Q: What does DFT (r2SCAN) give for SrPtAs in P63/mmc?
A: The bare plasma frequency ω_pl is 4.80 eV, the square root of the mean-square Fermi velocity is 5.72 ×10⁵ m/s, the λ × ρ_0 is 15.1 ×10⁻¹⁶ Ω m², the ω_p,min is 1.46 eV, the Drude plasma energy (maximum over directions) is 5.79 eV and the resistivity scaling figure of merit ρλ for the best axis is 10.8 ×10⁻¹⁶ Ω m².

Task: estimate the DFT (r2SCAN) result for Ca3Ga3Rh in #12.
Answer: σ_abs/V for a small spherical nanoparticle in water at λ = 400–700 nm 27 μm²/μm³ and σ_abs/V for a small spherical nanoparticle in water at λ = 700–1350 nm 6.3 μm²/μm³

As measured, C2MgNa2O6 (R-3) has a refractive index of 1.4502 (eitelite, at 589 nm, along c).
Task: estimate the HSE06+BSE result for C2MgNa2O6 in #148.
Answer: binding energy of the lowest zero-momentum exciton 3.143 eV and refractive index at λ = 589 nm from the Bethe–Salpeter equation 1.656

Task: estimate the DFT (r2SCAN) result for Hf2N2O in #12.
Answer: energy separation ΔE to the next valence band 0.00 eV